Calculated properties

According to optB88-vdW, rhombohedral Y2SbTe [No. 166] has a conventional cell volume (hexagonal axes) of 354.8 Å³ and a number of atoms in the cell of 12. At the OFR2 level, tetragonal Ga2AlAsSb2 [No. 119] shows a conventional cell volume of 256.8 Å³ and a number of atoms in the cell of 12.